La1 Re2 Si2 (Imma) / r2SCAN meta-GGA / per-atom electron population of the occupied Si(3p) states: 2.9 / occupied Si 3p band centre relative to E$_{F}$: -3.63 eV
F6 Fr2 Pt1 (P$\bar{3}$m1) / r2SCAN meta-GGA / per-atom electron population of the occupied Pt(5d) states: 7.4 / band center ε_5d − E$_{VBM}$ of occupied Pt states: -3.03 eV / per-atom electron population of the occupied F(2p) states: 5.6 / band center ε_2p − E$_{VBM}$ of occupied F states: -3.18 eV
Co1 Fe1 Sn2 (P2/m) / r2SCAN meta-GGA / per-atom electron population of the occupied Fe(3d) states: 6.8 / occupied Fe 3d band centre relative to E$_{F}$: -2.86 eV / per-atom electron population of the occupied Co(3d) states: 8.0 / occupied Co 3d band centre relative to E$_{F}$: -2.09 eV / per-atom electron population of the occupied Sn(5s) states: 1.5 / occupied Sn 5s band centre relative to E$_{F}$: -8.02 eV
Ni5 Sc4 Sr1 (P4/mmm) / r2SCAN meta-GGA / per-atom electron population of the occupied Sc(3d) states: 2.0 / occupied Sc 3d band centre relative to E$_{F}$: -2.11 eV / per-atom electron population of the occupied Ni(3d) states: 8.9 / occupied Ni 3d band centre relative to E$_{F}$: -1.90 eV
Ag1 Cr2 O7 Sc1 (C2) / r2SCAN+U / per-atom electron population of the occupied O(2p) states: 4.8 / occupied O 2p band centre relative to E$_{F}$: -4.30 eV
C$_{6}$H$_{9}$KO$_{8}$ (P2$_{1}$) / r2SCAN+rVV10 / per-atom electron population of the occupied K(3p) states: 6.0 / band center ε_3p − E$_{VBM}$ of occupied K states: -11.20 eV / per-atom electron population of the occupied H(1s) states: 0.5 / band center ε_1s − E$_{VBM}$ of occupied H states: -5.98 eV / per-atom electron population of the occupied C(2p) states: 2.3 / band center ε_2p − E$_{VBM}$ of occupied C states: -5.57 eV
Cu6 Ga1 Zn2 (C2/m) / r2SCAN meta-GGA / per-atom electron population of the occupied Ga(4p) states: 3.2 / occupied Ga 4p band centre relative to E$_{F}$: -4.13 eV
Ga12 Mn1 Y4 (Im$\bar{3}$m) / r2SCAN meta-GGA / per-atom electron population of the occupied Ga(4p) states: 2.0 / occupied Ga 4p band centre relative to E$_{F}$: -3.23 eV